Simulation summary

AgPt5Fe4 (space group P4/mmm, tetragonal) by r2SCAN => PDOS(EF) of iron 3d orbitals per eV per atom of Fe 0.89, PDOS(EF) of platinum 5d orbitals per eV per atom of Pt 0.27, PDOS(EF) of silver 4d orbitals per eV per atom of Ag 0.087
amorphous 60La2O3–40Ga2O3 (mol%) by r²SCAN+rVV10 (remark: a learned potential made the glass) => Cahill–Pohl κ_min at 300 K 0.76 W/m-K, κ_min (Cahill-Pohl, high-T limit) 0.83 W/m-K, longitudinal acoustic velocity 4.57 km s⁻¹, transverse sound velocity vt 2.30 km s⁻¹
SnHfThO6 (space group Pna21, orthorhombic) by r2SCAN => modulus of elasticity in shear 81 GPa, Young's modulus 212 GPa
B1 indium mononitride, holes in the valence band by HSE06 + SOC => peak τ-scaled power factor σS²/τ at 300 K 160 ×10¹⁰ W/(m K² s), peak τ-scaled power factor σS²/τ at 600 K 270 ×10¹⁰ W/(m K² s), peak τ-scaled power factor σS²/τ at 900 K 340 ×10¹⁰ W/(m K² s)
Y6N5 (space group C2/m, monoclinic) by r2SCAN (remark: without LO-TO splitting) => top zone-centre optical mode 512 cm-1
NbFeCaSrO6 (space group F-43m, cubic) by r²SCAN+U => density ρ 5.00 g/cm³
Ga3InP4 (space group Pm, monoclinic) by PBEsol => wavenumber of the lowest-lying optical phonon at the Brillouin zone centre (negative if imaginary) 55.88 cm-1
Pt3CoSi8 (space group Pm-3m, cubic) by PBEsol => cell volume per atom 15.0 Å³ per atom